Crystal & Space group & Case & Functional & Polarization extinction ratio (PER) of the wire grid at 193 nm [dB] & Transmittance of the wire-grid polariser at a wavelength of 193 nm [%] \\
\hline
ReBe2 & P63/mmc & gap: HSE06, wavelength: 193, period: 100, width: 30, height: 150 & Meep, on r2SCAN & 19.3 & 29 \\
Ca3PdAu & P21/c & - & Meep, on r2SCAN & 10.1 & 22 \\
CaY4ReIr2AlH24 & R3m & gap: G0W0, wavelength: 193, period: 100, width: 30, height: 150 & Meep, on r2SCAN with the gap of G0W0 from r2SCAN & 36.4 & 23 \\
Al2CrTi2O8 & Pc & - & Meep, on r2SCAN+U with the gap of HSE06 & 27.6 & 31 \\